| formula | space group | theory | result |
|---|---|---|---|
| Ni₄YSb₂ | P4₂/mnm, tetragonal | DFT (r2SCAN) | unit-cell volume (14 atoms) 225.1 Å³; volume per atom 16.08 Å³ |
| PdSc₂O | C2/m, monoclinic | DFT (r2SCAN) | cell volume V (16 atoms) 270.2 Å³ |
| Au₂PtNb₂ | Immm, orthorhombic | DFT (r2SCAN) | cell volume V (Z = 2) 168.7 Å³ |
| zinc-blende SiGe | - | DFT (r2SCAN) | unit cell volume (8 atoms) 170.5 Å³ |